r2SCAN meta-GGA run on MgMnPd₁₄ [P4/mmm] finished: magnitude of the Mn quadrupole coupling constant = 1.48 MHz, Mn NQR frequency ν_NQR (highest line) = 0.443 MHz
r2SCAN meta-GGA run on RbBi(SO₄)₂ [R3̄] finished: magnitude of the Bi quadrupole coupling constant = 30.3 MHz, Bi NQR frequency ν_NQR (highest line) = 5.05 MHz, electric field gradient V_zz at S = -3.20 ×10²¹ V/m², EFG asymmetry parameter η at the S site = 0.00, magnitude of the S quadrupole coupling constant = 5.37 MHz, S NQR frequency ν_NQR (highest line) = 2.68 MHz